First-principles data

hexagonal lanthanum tribromide by r²SCAN+rVV10 → constant-volume specific heat (Cv, 298 K) 0.257 J/(g K)
VWMoRu in F-43m by r2SCAN meta-GGA → 3d-projected local density of states at the Fermi level per eV per vanadium atom 1.30, 5d-projected local density of states at the Fermi level per eV per tungsten atom 0.71, 4d-projected local density of states at the Fermi level per eV per molybdenum atom 0.36, 4d-projected local density of states at the Fermi level per eV per ruthenium atom 0.59
nickel sulphide in P4/nmm by r²SCAN+rVV10 → magnetic moment 0.00 μB per atom
L21 SmCu2In by r2SCAN meta-GGA → absorptive part of the interband relative permittivity at 3 eV 13, absorptive part of the interband relative permittivity at 5 eV 9.4
SrCu2O4 in I41/a, +3.6% shear strain between [110] and [001] by HSE06 hybrid DFT → calculated E<sub>gap</sub> 2.20 eV
Pd<sub>3</sub>Ga<sub>7</sub> in Im-3m by r²SCAN with spin–orbit coupling (remark: The undoped crystal's own electrons and holes change the coefficient by 10 μV/K or more up to 10²¹ per cm³ at 300 K, up to 10²¹ at 600 K and up to 10²¹ at 900 K, and the second set's often at heavier doping and lower temperature too. Those values hang on the overlap, and on giving electrons and holes the same relaxation time. HSE06 gives these bands no gap) → S<sub>undoped</sub>(300 K) with DOS scattering -5 μV/K, S<sub>undoped</sub>(600 K) with DOS scattering -9 μV/K, S<sub>undoped</sub>(900 K) with DOS scattering -13 μV/K
CaMgPt<sub>2</sub>Ga in I-4m2 by r2SCAN meta-GGA → σ<sub>abs</sub>/V for a small spherical nanoparticle in water at λ = 400–700 nm 23 μm²/μm³, σ<sub>abs</sub>/V for a small spherical nanoparticle in water at λ = 700–1350 nm 6.6 μm²/μm³
Mg<sub>14</sub>ZrSn in P-6m2 by r2SCAN meta-GGA → free-carrier plasma energy without interband screening 3.91 eV, minimum Drude plasma frequency over polarization directions 2.82 eV, lowest plasmon excitation energy 11.69 eV, −ε′/ε″ (633 nm) 1.0, solar absorptance at zero transmittance 23 %, daylight transmission at 10 nm thickness 18 %
BaZnO<sub>2</sub> (10-10)/Si (111) stack by r²SCAN+rVV10 → work of interfacial separation 2.40 J m⁻², shortest interatomic distance across the interface 1.64 Å, interfacial dipole -1.28 eV
FeIr<sub>2</sub>Zn in R-3m, moments aligned ↑↑↓↓ by HSE06 hybrid DFT → magnetic moment 0.00 μB per atom
RbSn<sub>2</sub>Cl<sub>5</sub> in I4/mcm, electron carriers by r²SCAN with spin–orbit coupling → thermoelectric power (TEP) at 900 K with doping of 1e+18 per cubic centimetre -676 μV/K, thermoelectric power (TEP) at 900 K with doping of 1e+19 per cubic centimetre -478 μV/K, thermoelectric power (TEP) at 900 K with doping of 1e+20 per cubic centimetre -287 μV/K, thermoelectric power (TEP) at 900 K with doping of 1e+21 per cubic centimetre -137 μV/K
hexagonal lanthanum sesquioxide in P-3m1, Al–vacancy complex (Al<sub>La</sub>–Vac<sub>O</sub>) by PBE0 → transition level ε(2+/+) measured from the VBM 4.20 eV, transition level ε(+/0) measured from the VBM 4.78 eV, transition level ε(0/-) measured from the VBM 5.17 eV, transition level ε(-/2-) measured from the VBM 5.32 eV
Cu3TaTe4 in P-43m, temperature: 600, carriers: electrons, doping: 19 by r2SCAN meta-GGA → Fröhlich scattering fraction for electrons in the impurity-free crystal at 600 K 76 %, electron POP scattering rate at 600 K (undoped crystal) 25.0 per ps, electrical conductivity at an electron concentration of 10¹⁹ cm⁻³ and 600 K (AMSET) 38 S/cm, deformation potential Ξ of the conduction band 2.0 eV, ε<sub>∞</sub> (AMSET input) 8.4, DC dielectric constant specified in the AMSET settings 8.8
SrHfSi3O9 in P-6c2, nitrogen replacing oxygen, 6k site at (0.42, 0.29, 0.25) by HSE06 hybrid DFT (remark: further charges may be stable) → transition level ε(0/-) measured from the VBM 2.66 eV, transition level ε(0/-) measured down from the CBM 3.89 eV
K2NiF4-type Ca2GeO4 in I4/mmm, Li on Ca's site, in the growth that favours it most by r²SCAN with HSE06 band edges → formation energy in the +1 charge state with the Fermi level at the valence band maximum 2.01 eV, formation energy in the 0 charge state with the Fermi level at the valence band maximum 2.02 eV, formation energy in the -1 charge state with the Fermi level at the valence band maximum 3.07 eV
MnPt<sub>5</sub> in C2/m by LDA (VWN) (remark: not the ground state) → magnetic moment 0.69 μB per atom
V<sub>2</sub>Cr<sub>3</sub>Ge in P6<sub>3</sub>/mmc by r2SCAN meta-GGA → size of the Cr NMR quadrupolar coupling C<sub>Q</sub> 17.9 MHz, highest NQR transition frequency for Cr 9.87 MHz, V<sub>zz</sub>(Ge) -11.4 ×10²¹ V/m², η<sub>Q</sub>(Ge) 0.00, size of the Ge NMR quadrupolar coupling C<sub>Q</sub> 54.1 MHz, highest NQR transition frequency for Ge 9.02 MHz
Pd<sub>2</sub>Au<sub>3</sub>Zn<sub>4</sub> in C2/m by r2SCAN meta-GGA → formation energy per atom -0.37 eV atom⁻¹
In<sub>4</sub>Sb<sub>2</sub>S<sub>9</sub> in P-3c1 by r2SCAN meta-GGA → average QTAIM charge of In 1.45 e, average QTAIM charge of Sb 1.34 e, average QTAIM charge of S -0.94 e
La<sub>4</sub>N<sub>2</sub>S<sub>3</sub> in C2/c, +1.5% axial strain in the [010] direction by r2SCAN meta-GGA → low-frequency dielectric constant 21.0
Li<sub>4</sub>Cu<sub>3</sub> in I4/mmm by HSE06 hybrid DFT → calculated E<sub>gap</sub> 0.00 eV
K<sub>5</sub>Y<sub>2</sub>Si<sub>4</sub>O<sub>13</sub>F in P2<sub>1</sub>/m, S-on-F substitution by HSE06 hybrid DFT → transition level ε(+/0) measured from the VBM 0.45 eV, transition level ε(+/0) measured down from the CBM 5.72 eV, transition level ε(0/-) measured from the VBM 2.03 eV, transition level ε(0/-) measured down from the CBM 4.15 eV
Y4N3 in R-3m by r2SCAN meta-GGA → r2SCAN resistivity of a square wire of width 8 nm at 300 K, including any spin-orbit correction 42.9 micro-ohm cm, τ<sub>Drude</sub> (300 K, r2SCAN, SOC-corrected where applicable) 20.2 fs, phonon contribution to the resistivity at 77 K from Ziman's formula with the r2SCAN functional and any spin-orbit coupling (SOC) correction 2.29 micro-ohm cm, r²SCAN intraband plasma frequency with spin-orbit coupling correction, if any 2.84 eV, r2SCAN phonon-limited temperature coefficient of resistivity α at 300 K with any correction for spin-orbit coupling 0.436 % per K, maximum-to-minimum directional resistivity ratio 5.99
YCrOSe<sub>2</sub> in C2/m by r2SCAN meta-GGA → single-crystal elastic constant C46 0.2 GPa